Simulation summary

RbK3Na2I6 [C2/m, monoclinic] by r2SCAN+rVV10 -> volume 41 A^3/atom